crystal, symmetry, theory, remark, result
BaPd, Cmcm, r2SCAN + spin-orbit coupling, "The undoped crystal's own electrons and holes change the coefficient by 10 μV/K or more up to 10²⁰ per cm³ at 300 K, up to 10²¹ at 600 K and up to 10²¹ at 900 K, and the second set's often at heavier doping and lower temperature too. Those values hang on the overlap, and on giving electrons and holes the same relaxation time", undoped thermopower at 300 K with ∇T along a 5 μV K⁻¹; undoped thermopower at 600 K with ∇T along a -8 μV K⁻¹; undoped thermopower at 900 K with ∇T along a -18 μV K⁻¹; undoped thermopower at 300 K with ∇T along b -11 μV K⁻¹; undoped thermopower at 600 K with ∇T along b -33 μV K⁻¹; undoped thermopower at 900 K with ∇T along b -52 μV K⁻¹
CaBiCuS3, P21/m, r2SCAN + spin-orbit coupling, "The undoped crystal's own electrons and holes change the coefficient by 10 μV/K or more up to 10¹⁹ per cm³ at 600 K and up to 10²⁰ at 900 K, and the second set's often at heavier doping and lower temperature too. Those values, of which some even have their sign reversed, hang on the gap, and on giving electrons and holes the same relaxation time. r2SCAN usually makes a gap too narrow. HSE06 gives these bands a gap of 1.22 eV", undoped Seebeck coefficient at 300 K -333 μV K⁻¹; undoped Seebeck coefficient at 600 K -140 μV K⁻¹; undoped Seebeck coefficient at 900 K -78 μV K⁻¹
tin monotelluride (SnTe), Pnma, r2SCAN + spin-orbit coupling, "The undoped crystal's own electrons and holes change the coefficient by 10 μV/K or more up to 10¹⁸ per cm³ at 300 K, up to 10¹⁹ at 600 K and up to 10²⁰ at 900 K, and the second set's often at heavier doping and lower temperature too. Those values, of which some even have their sign reversed, hang on the gap, and on giving electrons and holes the same relaxation time. r2SCAN usually makes a gap too narrow. HSE06 gives these bands a gap of 0.37 eV", undoped thermopower at 600 K with ∇T along a -343 μV K⁻¹; undoped thermopower at 900 K with ∇T along a -295 μV K⁻¹; undoped thermopower at 300 K with ∇T along b 374 μV K⁻¹; undoped thermopower at 600 K with ∇T along b 268 μV K⁻¹; undoped thermopower at 900 K with ∇T along b 228 μV K⁻¹
BiInS, C2/m, HSE06 + spin-orbit coupling, -, intrinsic S(300 K) along the σ_max axis 151 μV K⁻¹; intrinsic S(600 K) along the σ_max axis 126 μV K⁻¹; intrinsic S(900 K) along the σ_max axis 116 μV K⁻¹; zero-doping Seebeck coefficient at 300 K in the second most conductive principal direction -360 μV K⁻¹; zero-doping Seebeck coefficient at 600 K in the second most conductive principal direction -270 μV K⁻¹; zero-doping Seebeck coefficient at 900 K in the second most conductive principal direction -237 μV K⁻¹
SmAlGe, I41md, HSE06, -, undoped thermopower at 300 K with ∇T along a -1 μV K⁻¹; undoped thermopower at 600 K with ∇T along a 5 μV K⁻¹; undoped thermopower at 900 K with ∇T along a 6 μV K⁻¹; undoped c-axis Seebeck coefficient at 300 K -5 μV K⁻¹; undoped c-axis Seebeck coefficient at 600 K 16 μV K⁻¹; undoped c-axis Seebeck coefficient at 900 K 18 μV K⁻¹
AsCu₃S₄, I4̄2m, r2SCAN + spin-orbit coupling, "The undoped crystal's own electrons and holes change the coefficient by 10 μV/K or more up to 10²⁰ per cm³ at 300 K, up to 10²⁰ at 600 K and up to 10²¹ at 900 K, and the second set's often at heavier doping and lower temperature too. Those values hang on the overlap, and on giving electrons and holes the same relaxation time. r2SCAN can close a real gap. HSE06 gives these bands a gap of 0.72 eV", undoped thermopower at 300 K with ∇T along a 1 μV K⁻¹; undoped thermopower at 600 K with ∇T along a 12 μV K⁻¹; undoped thermopower at 900 K with ∇T along a 17 μV K⁻¹; undoped c-axis Seebeck coefficient at 300 K 59 μV K⁻¹; undoped c-axis Seebeck coefficient at 600 K 96 μV K⁻¹; undoped c-axis Seebeck coefficient at 900 K 126 μV K⁻¹
S₄Ta, C2/c, r2SCAN + spin-orbit coupling, "The undoped crystal's own electrons and holes change the coefficient by 10 μV/K or more up to 10¹⁸ per cm³ at 600 K and up to 10¹⁹ at 900 K, and the second set's often at heavier doping and lower temperature too. Those values hang on the gap, and on giving electrons and holes the same relaxation time. r2SCAN usually makes a gap too narrow. HSE06 gives these bands a gap of 1.29 eV", "intrinsic S(600 K) along the σ_max axis 641 μV K⁻¹; intrinsic S(900 K) along the σ_max axis 498 μV K⁻¹; zero-doping Seebeck coefficient at 600 K in the second most conductive principal direction -697 μV K⁻¹; zero-doping Seebeck coefficient at 900 K in the second most conductive principal direction -533 μV K⁻¹; S (undoped, third-best conducting axis, 600 K) 179 μV K⁻¹; S (undoped, third-best conducting axis, 900 K) 84 μV K⁻¹"
AgS₃Ta, Cmcm, HSE06 + spin-orbit coupling, -, undoped c-axis Seebeck coefficient at 300 K 281 μV K⁻¹; undoped c-axis Seebeck coefficient at 600 K 183 μV K⁻¹; undoped c-axis Seebeck coefficient at 900 K 152 μV K⁻¹
Pd₅SeZn, P4/mmm, HSE06 + spin-orbit coupling, -, undoped thermopower at 300 K with ∇T along a 11 μV K⁻¹; undoped thermopower at 600 K with ∇T along a 21 μV K⁻¹; undoped thermopower at 900 K with ∇T along a 29 μV K⁻¹; undoped c-axis Seebeck coefficient at 300 K 13 μV K⁻¹; undoped c-axis Seebeck coefficient at 600 K 28 μV K⁻¹; undoped c-axis Seebeck coefficient at 900 K 41 μV K⁻¹